Simulation summary

Cs2Sb2Al2O7 [P-3m1] / PBEsol / unit-cell volume (13 atoms): 251.6 Å³ / volume per atom: 19.35 Å³
Mg2(CH2O2N)(BO3) [Ama2] / r²SCAN+rVV10 / unit-cell volume (48 atoms): 626.9 Å³ / volume per atom: 13.06 Å³
ZnCd3Se4 [P-43m] / r²SCAN / unit-cell volume: 217.9 Å³ / number of atoms in the cell: 8
Sr5CaSeTe5 [Cm] / r²SCAN / unit-cell volume (24 atoms): 858.9 Å³ / volume per atom: 35.79 Å³
AgBaSb [I4_1md] / PET-MAD-S 1.6 (machine-learned potential) / unit-cell volume (Z = 4): 384.4 Å³
W3Ti2N6 [P6_3/mcm] / r²SCAN / unit-cell volume (Z = 2): 231.7 Å³
PtCu2 [Immm] / MEAM (force field) / unit-cell volume: 77.92 Å³ / number of atoms in the cell: 6
Ir2VTe4Se2 [Cm] / PBEsol / unit-cell volume: 404.5 Å³ / number of formula units Z: 2 / volume per atom: 22.47 Å³
AlIr2Nb [Fm-3m] / PBEsol / unit-cell volume: 240.7 Å³ / number of formula units Z: 4 / volume per atom: 15.04 Å³
PbSn4SeTe4 [Cm] / revPBE0 / unit-cell volume (20 atoms): 665.3 Å³ / volume per atom: 33.26 Å³
IrCu [I41/amd] / PET-OMat-S (machine-learned potential) / unit-cell volume: 106.3 Å³ / number of atoms in the cell: 8
Ga5RhZr [P4/mmm] / r²SCAN / unit-cell volume (7 atoms): 117.7 Å³
4H-carborundum / GFN1-xTB (tight binding) / unit-cell volume (Z = 4): 90.36 Å³
ZrCoLa2O6 [Fm-3m] / PBE (remark: not the ground state; doubtful: the run may have ended in a false, metastable or unconverged electronic or spin state) / unit-cell volume: 529.0 Å³ / number of formula units Z: 4 / volume per atom: 13.23 Å³
Ru6Nb2Ta3Ni [P4mm] / HISS / unit-cell volume (12 atoms): 180.5 Å³
HfSeS [P21/m] / r²SCAN / unit-cell volume: 152.0 Å³ / number of formula units Z: 2
Co2Au2GaSb [P-6m2] / SevenNet-l3i5 (machine-learned potential) / unit-cell volume (Z = 1): 94.70 Å³
Ag2Ba2Te2Se [C2/m] / PBEsol / unit-cell volume: 453.6 Å³ / number of formula units Z: 2
Cr4SmSi [Cmmm] / PBE / unit-cell volume: 368.4 Å³ / number of formula units Z: 4
Cu3Au-type AuAg3 / PBEsol / unit-cell volume: 66.73 Å³ / number of formula units Z: 1
ZrTiNb3 [Cmcm] / r²SCAN / unit-cell volume (20 atoms): 374.0 Å³
AlZnNb4N2 [P-6m2] / r²SCAN / unit-cell volume (8 atoms): 111.9 Å³
SnRb2F2Cl4 [C2/m] / PET-MAD-S 1.6 (machine-learned potential) / unit-cell volume (18 atoms): 478.7 Å³
MoWS2Se2 [Pm] / PET-OMAD-S+D3(BJ) (machine-learned potential) / unit-cell volume: 211.2 Å³ / number of formula units Z: 2
lutetium sesquioxide [Pbcn] / PBEsol / unit-cell volume: 259.7 Å³ / number of atoms in the cell: 20
MoNbCSi [P3m1] / PBEsol / unit-cell volume (4 atoms): 51.82 Å³ / volume per atom: 12.95 Å³
TaLaC2 [R-3m] / PBEsol / unit-cell volume (hexagonal axes, 12 atoms): 170.3 Å³ / volume per atom: 14.19 Å³
NiAs-type SnAu / r²SCAN / unit-cell volume: 92.00 Å³ / number of atoms in the cell: 4
Sr2V3O18Se5 [Pnma] / revPBE+D3 / unit-cell volume (112 atoms): 1623 Å³ / volume per atom: 14.49 Å³
MoLaCdTlO6 [F-43m] / PBE / unit-cell volume (40 atoms): 571.3 Å³
BeCuLi [Imma] / r²SCAN / unit-cell volume: 138.4 Å³ / number of atoms in the cell: 12
antimony chloride oxide [P4/nmm] / r²SCAN+rVV10 / unit-cell volume: 106.1 Å³ / number of formula units Z: 2